First-principles data

r2SCAN predicts that NiPt9Zn2 in P4/mmm has an average volume per atom of 14.6 Å³/atom. r2SCAN predicts that Ca2MgS3 in P-3m1 has an ε∞ of 4.75, an ionic dielectric constant of 7.57, an optical index n of 2.18, a n_max − n_min of 0.005, an electronic zero-frequency reflectivity R(0) of 0.138 and an electronic polarizability volume of 16.9 Å³ per formula unit. HSE06 gives CuNiAuO4 in Imma a computed energy gap for one spin direction of 1.99 eV. PBEsol+DMFT gives RuCoCuGa in P4mm a computed Eg of 0.00 eV.